{"compound": "AgSn2SbSe4", "space_group": "P2/m", "method": "r2SCAN+rVV10", "elastic constant (C46) [GPa]": 13.1}
{"compound": "cubic Cu3Sc", "space_group": "Pm-3n", "method": "r2SCAN", "remark": "elastically unstable", "elastic constant (C11) [GPa]": 257, "elastic constant (C12) [GPa]": 56.9, "elastic constant (C44) [GPa]": -19.7}